Calculated properties

According to r²SCAN, Ba3AgSb2O9 (space group P-3m1) has an energy above hull of 24 meV/atom, a cohesive energy of 4.72 eV/atom, a states at Fermi level of 0.08 per eV per atom, an unenhanced Sommerfeld coefficient of 2.9 mJ/(mol K²), a density of 6.98 g/cm³ and a formation energy with spin-orbit coupling of -2.076 eV/atom.
At the r²SCAN level, Ag4Al3 (space group C2/m) shows an energy above hull of 22 meV/atom, a cohesive energy of 3.21 eV/atom, a states at Fermi level of 0.28 per eV per atom, an unenhanced Sommerfeld coefficient of 4.62 mJ/(mol K²) and a density of 7.39 g/cm³.